r²SCAN predicts that CrNiP2 in P63/mmc has a volume of 13 Å³/atom.

r2SCAN+rVV10 gives ordered GeSe₀.₅S₁.₅ in #8 an effective mass of electrons of 0.61 mₑ.

r²SCAN predicts that Hf₂Hg in #139 has a percent a-axis strain at 1% volumetric strain of 0.30 and an axial strain ε_c (%) at a volume strain of 1% of 0.40.

r2SCAN with HSE06 band edges predicts that La on Ca's site in Ca4NiO6 in R-3c (site 18e at 0.37 0 0.25) (remark: further charges may be stable) has a (+/0) charge transition level above the VBM of 2.11 eV and a donor ionization energy (+/0) of 0.93 eV.